[r2SCAN+rVV10 with HSE06 band edges] Sb₂Te₂S (space group R3̄m, no. 166), N replacing Te, in the growth regime where the defect forms most readily: formation energy with Fermi level at valence band top (charge 0) = 2.76 eV, formation energy with Fermi level at valence band top (charge -1) = 2.76 eV